Crystal & Symmetry & System & Theory & Result \\
\hline
Sc₃Hf₂Zr₃ & Immm, no. 71 & - & r2SCAN & elastic tensor component C11 110 GPa; elastic tensor component C12 64.4 GPa; elastic tensor component C13 61.2 GPa; elastic tensor component C22 109 GPa; elastic tensor component C23 64.3 GPa; elastic tensor component C33 107 GPa \\
CaNb2O6 & Pbcn & at 300 K & r2SCAN & phononic part of the thermal conductivity 4.0 W/(m·K); k_L (no isotope scattering) 4.0 W/(m·K); lattice thermal conductivity κ_L for 100 nm grains 3.1 W/(m·K); phonon thermal diffusivity D_ph 1.6 mm²/s; ρc_v 2.49 MJ/(m³ K); heat-capacity-weighted anharmonic phonon linewidth as a percentage of frequency 2.0 \\